Crystal & Space group & Functional & Result \\
\hline
orthorhombic YZnAl$_2$ & Cmcm, orthorhombic & DFT (r2SCAN) & ⟨ε$_2$^inter⟩ (800–2500 nm) 37 \\
monoclinic Na$_4$FeSbO$_6$ & C2, monoclinic & r2SCAN+U shifted to the HSE06 gap & refractive index at 589 nm normal to the ab plane 1.80; refractive index at 589 nm in a direction 5° from the b axis 1.89; n(589 nm) at 5° from the a axis 1.90 \\